Calculated properties

r2SCAN with spin–orbit coupling predicts that p-type transport in Bi2Ca2Sr2O [I4/mmm, tetragonal] (remark: The undoped crystal's own electrons and holes change the coefficient by 10 μV/K or more up to 10¹⁸ per cm³ at 900 K, and the second set's often at heavier doping and lower temperature too. Those values hang on the gap, and on giving electrons and holes the same relaxation time. r2SCAN usually makes a gap too narrow. HSE06 gives these bands a gap of 0.75 eV) has a (S²σ/τ)_max at T = 300 K subject to abs(S) ≥ 100 μV/K of 5.0 ×10¹⁰ W/(m K² s). DFT-r2SCAN gives Ti3Pt2Ga4 [C2/m] an unscreened plasma frequency of 2.19 eV, an RMS Fermi velocity of 2.89 ×10⁵ m/s, a ρ_0 × λ of 33.3 ×10⁻¹⁶ Ω m², a plasma frequency along the direction where it is lowest of 2.08 eV, a ħω_p (max) of 2.36 eV and a ρλ along the most favorable axis of 28.9 ×10⁻¹⁶ Ω m². r2SCAN+rVV10 gives C7H4AgNO2S2 [P21/c, monoclinic] a C11 of 29.9 GPa, a C12 of 13.6 GPa, a C13 of 15.4 GPa, a C22 of 25.1 GPa, a C23 of 11.9 GPa and a C33 of 22.6 GPa. r2SCAN with HSE06 band edges predicts that Ca on Y's site in YF3 [P-3c1] (in the growth that favours it most) (remark: further charges may be stable) has an E_form at the VBM (q = 0) of 1.00 eV and an E_form at the VBM (q = -1) of 3.07 eV. DFT-r2SCAN predicts that La4SiO2 [Cmcm, orthorhombic] has a relative change in magnetic moment per unit volumetric strain, (dM/M)/(dV/V) of 0.39 and a hydrostatic bulk modulus of 80.8 GPa. r2SCAN with spin–orbit coupling gives ZnGeSe2 [P3m1, trigonal] a conductivity-to-relaxation-time ratio (undoped, a direction, 600 K) of 5.6e-05 ×10¹⁸ per Ω m s, a conductivity-to-relaxation-time ratio (undoped, a direction, 900 K) of 0.0066 ×10¹⁸ per Ω m s, an intrinsic σ/τ along c at 600 K of 1.9e-05 ×10¹⁸ per Ω m s and an intrinsic σ/τ along c at 900 K of 0.0030 ×10¹⁸ per Ω m s. r2SCAN+rVV10 predicts that a (100)-oriented B1 ZrC surface has a work function of 4.12 eV. When ZrC (Fm-3m) is measured, the work function is 3.8 eV. DFT-r2SCAN gives HgCs3F6 [P21/c, monoclinic] an E(VB) − E(VB−1) in the spin channel of the valence-band maximum of 0.00 eV. DFT-r2SCAN predicts that CoSi4 [P3121] has an unscreened plasma frequency of 2.31 eV, an RMS Fermi velocity of 2.97 ×10⁵ m/s, a ρ_0 × λ of 31.4 ×10⁻¹⁶ Ω m², a plasma frequency along the direction where it is lowest of 2.26 eV, a ħω_p (max) of 2.42 eV and a ρλ along the most favorable axis of 30.9 ×10⁻¹⁶ Ω m². DFT-HSE06 predicts that wurtzite AlN has a calculated energy band gap of 5.60 eV. Experiment gives it a band gap of 5.9 eV (hexagonal, 293 K). DFT-r2SCAN predicts that Al2AgPd [P4/mmm, tetragonal] has a formation energy per atom of -0.44 eV atom⁻¹. DFT-r2SCAN gives RhV3N [Pm-3m, cubic] a formation energy per atom of -0.76 eV atom⁻¹. r2SCAN+rVV10 with HSE06 band edges predicts that a missing Hf atom (V_Hf) in ZrHf3S8 [R-3m, rhombohedral] (under the most favorable growth conditions for the defect) has an E_form at the VBM (q = +2) of 2.64 eV, an E_form at the VBM (q = +1) of 3.42 eV, an E_form at the VBM (q = 0) of 3.63 eV, an E_form at the VBM (q = -1) of 4.93 eV, an E_form at the VBM (q = -2) of 5.70 eV and an E_form at the VBM (q = -4) of 8.38 eV. AM05 gives ZrMo4N4 [I4/m, tetragonal] a near-Fermi-level density of states (DOS, window half-width ≈ 0.2 eV) of 0.459 states/eV per atom. r2SCAN+U gives VMnCa2O7 [Cm, monoclinic] a magnitude of the Mn quadrupole coupling constant of 13.6 MHz, a Mn NQR frequency ν_NQR (highest line) of 3.65 MHz, a principal component of the electric field gradient at the vanadium site of 3.73 ×10²¹ V/m², a V quadrupolar asymmetry parameter η_Q of 0.39, a magnitude of the V quadrupole coupling constant of 4.69 MHz and a V NQR frequency ν_NQR (highest line) of 0.988 MHz. DFT (LDA) predicts that SnSe [P21/m] (at 1.5 GPa) has a lowest zone-centre optic mode frequency (negative when imaginary) of 39.27 cm-1. DFT-r2SCAN predicts that Ir-193 Moessbauer spectrometry of Ir5FeTi4 [P4/mmm, tetragonal] has a ⟨δ⟩ relative to Ir metal of 1.19 mm/s. DFT-r2SCAN gives Zn3Au4La2Ge [P-4m2, tetragonal] (remark: metallic, and in good metals electrons carry most of the heat) a Pugh's ratio B/G of 4.95, a compressional wave velocity of 3.40 km s⁻¹, a S-wave velocity V_S of 1.36 km s⁻¹, an average sound speed v_avg of 1.54 km s⁻¹, a θ_D of 166 K and a glass limit of κ_lat of 0.45 W/mK. DFT-r2SCAN predicts that WN [Pnma, orthorhombic] has a lowest zone-centre optic mode frequency (negative when imaginary) of 117.6 cm-1. r2SCAN+U gives MgInCrO4 [P4122] a shear modulus of elasticity of 64.8 GPa, a tensile modulus of 173 GPa, a Poisson's ratio of 0.34, a volumetric mass density of 5.34 g/cm³, a hydrostatic bulk modulus of 177 GPa and an A^U of 1.2. r2SCAN+rVV10 shifted to the HSE06 gap gives Ba2SiSe4 [P21/c, monoclinic] a direct absorption edge (α = 1 μm⁻¹) of 3.25 eV, a calculated absorption onset energy minus bandgap of 0.11 eV, a direct absorption edge (α = 10 μm⁻¹) of 3.72 eV, a direct optical absorption coefficient α at λ = 589 nm of 0.00 per μm and a theoretical maximum power conversion efficiency of a 0.5 μm thick solar cell from direct absorption of 2.6 %. r2SCAN+U+rVV10 gives CoSbF6 [R3, rhombohedral] a magnetic moment per atom of 0.00 Bohr magnetons per atom. r2SCAN-L predicts that PtB [I41/amd, tetragonal] has a calculated energy band gap of 0.00 eV. r2SCAN+rVV10 with HSE06 band edges gives trigonal ZrS2 (0001) grown on hexagonal MoTe2 (0001), lattice match 2 a ΔE_v (ZrS2 relative to MoTe2) of -0.753 eV and a ΔE_c (ZrS2 relative to MoTe2) of -0.291 eV.